Task: estimate the r2SCAN meta-GGA result for the ScNi2Si2 (103) surface (I4/mmm, no. 139).
Answer: non-dissociative H2O adsorption energy with the r2SCAN functional -0.79 eV

Task: estimate the r2SCAN meta-GGA result for the tetragonal PdS (121) surface.
Answer: non-dissociative H2O adsorption energy with the r2SCAN functional -0.97 eV